Calculated properties

| compound | space group | theory | ρλ figure of merit along the worst transport axis [×10⁻¹⁶ Ω m²] |
|---|---|---|---|
| Hf2Ni3Al5 | Cmc21, orthorhombic | DFT-r2SCAN | 76.3 |